First-principles data

When Ba₃Al₂O₆ (space group No. 139) is calculated with r²SCAN, the volume of the unit cell is 325.0 Å³ and the number of formula units Z is 2. When CsK₂Br₃ (space group No. 164) is calculated with PET-MAD-S 1.6 (machine-learned potential), the cell volume V is 239.5 Å³ and the number of atoms in the cell is 6.